Calculations on CuInCr4S8 in F-43m, cubic with GGA-PBE (remark: other calculations of this phase find no net moment) yield a total magnetic moment of 11.98 μB per formula unit.

Calculations on Ba2Hg in I4/mmm, tetragonal with r2SCAN+rVV10 yield a net moment of 0.00 μB per formula unit.

Calculations on RuBe2H6 in R-3, rhombohedral with r2SCANh yield a total magnetic moment of 0.00 μB per formula unit.

With r²SCAN, we obtain for BaGdO2 in R-3m, rhombohedral a magnetic moment per formula unit of 0.00 μB.

Calculations on Ba2CaOsO6 in Fm-3m with GGA-PBE yield a net moment of 1.98 μB per formula unit.

Calculations on ZrWO4 in P2_1/c, monoclinic with r²SCAN yield a total spin moment of 0.00 μB per formula unit.

With HSE06, we obtain for Co4PdCu in Cm, monoclinic (remark: another spin order may be lower) a magnetic moment per formula unit of 8.38 μB.

With r²SCAN, we obtain for Li2AgCuO2 in Fmmm, orthorhombic a net magnetic moment of 0.00 μB per formula unit.

Calculations on Pd2CuSn in I4/mmm with r²SCAN yield a net moment of 0.00 μB/formula unit.

With r²SCAN, we obtain for copper aluminum dioxide (CuAlO2) in P4_12_12, tetragonal a net moment per formula unit of 0.00 μB.

With r²SCAN, we obtain for barium hexafluoridorhodate(IV) (BaRhF6) in R-3m, rhombohedral a magnetic moment of 1.00 μB/formula unit.

Calculations on Y2Mn2CoNiGe4 in C222, orthorhombic with HSE06 (remark: doubtful: the cell isn't fully relaxed; another spin order may be lower) yield a total spin moment of 10.39 μB/formula unit.